First-principles data

Calculations on ideal β-cristobalite GeO2 (Fd-3m) with GGA-PBEsol yield a Γ-point frequency of the computational cell's topmost phonon branch of 1082 cm^-1. Calculations on orthorhombic lanthanum aluminate (LaAlO₃) (#74) with r²SCAN (remark: without LO-TO splitting) yield a highest optical phonon frequency at Γ of 767 cm^-1. Calculations on Sc2MgZn3 (P4/mmm) with r²SCAN yield a C_abs/V of a small sphere in water (400–700 nm) of 18 μm²/μm³ and a C_abs/V of a small sphere in water (700–1350 nm) of 4.5 μm²/μm³. Calculations on ZrNi₃(101̄0)/MgMoO₄(110) with r²SCAN+rVV10 (remark: this method failed a lab check: work of separation) yield a work of separation per unit area of 1.71 J/m2. With r²SCAN+rVV10, we obtain for Sr3GeS4 (Pmn21) a m*_DOS (electrons) of 1.3 m_0, an effective density of states at the conduction band edge at room temperature of 3.9e+19 cm⁻³, an energy distance from the lowest conduction band to the next of 0.00 eV, a mh of 0.68 m_0, a hole DOS mass mdh of 1.2 m_0 and a valence band effective density of states Nv at room temperature of 3.3e+19 cm⁻³. Calculations on tetragonal MgCd₄O₅ (#82) with r²SCAN yield an elastic constant C11 of 132 GPa, an elastic constant C12 of 94.2 GPa, an elastic constant C13 of 105 GPa, an elastic constant C33 of 125 GPa, an elastic constant C44 of 36.7 GPa and an elastic constant C66 of 27.4 GPa. Calculations on monoclinic Na₃LiZnRuO₆ (#5) with r²SCAN yield an effective mass of holes at 2° to the a-axis of 2.0 m_0, a hole effective mass along the b axis of 3.0 m_0 and a hole eff. mass (2° from ab-plane normal) of 21 m_0. Calculations on electrons in the conduction band of rhombohedral HgP₂ (#160) with HSE06 + spin-orbit coupling yield an absolute Seebeck coefficient S(T = 300 K) at doping level N = 1e+18 cm⁻³ of -386 uV/K, an absolute Seebeck coefficient S(T = 300 K) at doping level N = 1e+19 cm⁻³ of -209 uV/K, an absolute Seebeck coefficient S(T = 300 K) at doping level N = 1e+20 cm⁻³ of -112 uV/K and an absolute Seebeck coefficient S(T = 300 K) at doping level N = 1e+21 cm⁻³ of -31 uV/K. Calculations on orthorhombic MgAu₆Zn₅ (#65) with r²SCAN yield an Au 5d projected DOS at the Fermi level (states/eV per Au atom) of 0.049 and a Zn 3d projected DOS at the Fermi level (states/eV per Zn atom) of 0.004. Calculations on monoclinic CaMgZnP₂(001) surface (#10) with r²SCAN yield a surface energy γ of 0.67 J/m2. With r²SCAN+rVV10, we obtain for neutral antisite Co on the Ni sublattice (Co_Ni) in tetragonal TiCo₂Ni (#123) (32 atoms/cell) (remark: doubtful) a near-Fermi-level density of states (DOS, window half-width ≈ 0.4 eV) of 0.578 states/eV per atom, a spin polarization ratio near the Fermi energy of -84.14 %, a total spin magnetic moment of the cell of 15.33 Bohr magnetons and a largest atomic spin magnetic moment of 1.374 Bohr magnetons. Calculations on orthorhombic NbNiP₂ (#62) with r²SCAN yield an energy of the highest-frequency phonon mode of 54 meV. Calculations on cubic HfAuCu₄ (#216) (at 8 GPa) with HSE yield a lowest zone-centre optic mode frequency (negative when imaginary) of 111.3 cm^-1. With HSE, we obtain for rhombohedral ditungsten carbide (W₂C) (#166) a formation enthalpy of 0.03 eV/atom. Measurements on W2C (P-3m1) find a formation enthalpy of -26.4 kJ/mol (298 K). With r²SCAN, we obtain for La5Ru2Ir (I4/mcm) a formation enthalpy of -0.38 eV/atom. With r²SCAN+DMFT at 600 K, we obtain for tetragonal K₅Ba₄Ru₂Nb₈O₃₀ (#83) (double counting: following, bands: r2scan, kelvin: 600) a relative DMFT spectral weight of the magnetic ions at the poorer gap edge (taken as 0 for no gap or a gap set by a wide band) of 0.00 %. With r²SCAN+U, we obtain for orthorhombic Mn₁₆O₃SeF₂₄ (#23) an atomic volume of 12.7 Å3/atom. Calculations on Ti2Ni2CuAl5 (P4/mbm) with GGA-PBEsol yield a near-Fermi-level density of states (DOS, window half-width ≈ 0.4 eV) of 0.475 states/eV per atom, an isotropic shear modulus μ (Hill approximation) of 69.89 GPa, a modulus of elasticity (Hill average) of 178.9 GPa, an elastic stiffness constant C11 of 197.5 GPa, an elastic stiffness constant C12 of 111.5 GPa and an elastic stiffness constant C13 of 95.43 GPa. Calculations on an interstitial H atom (Hᵢ) in orthorhombic Ba₂MgBi₂ (#36) with HSE yield a (+/-) CTL above the VBM of 0.26 eV and a (+/-) CTL below the CBM of 0.69 eV. With HSEsol, we obtain for tetragonal ScAlTeO₆ (#102) an atomic volume of 10.4 Å3/atom. Calculations on orthorhombic Cu₄Se₅S (#59) with r²SCAN yield an intraband plasma frequency of 3.01 eV, a √⟨v_F²⟩ of 3.16 ×10⁵ m/s, a product of resistivity and mean free path of 18.2 ×10⁻¹⁶ Ω m², a lowest free-carrier plasma energy of 2.71 eV, a maximum Drude plasma frequency of 3.40 eV and a ρλ product along the best axis of 15.4 ×10⁻¹⁶ Ω m². With r²SCAN, we obtain for La5Pb3P (P63/mcm) a bulk modulus B0 of 53 GPa. Calculations on orthorhombic Pd₅In₃ (#65) with r²SCAN yield a shear modulus G of 37.3 GPa, an E of 103 GPa, a Poisson's ratio of 0.38, a D_calc of 10.9 g/cm³, a modulus of hydrostatic compression of 142 GPa and an elastic anisotropy index Aᵁ of 1.2. With r²SCAN+rVV10, we obtain for orthorhombic MgZnSe₂ (#31) (temperature: 300 K) a κL ∥ a (within one 100 nm grain) of 7.5 W/m·K, an intragranular κ_lat along the b axis (grain size 100 nm) of 5.6 W/m·K and a phonon thermal conductivity in the c direction inside one 100 nm grain of 5.7 W/m·K.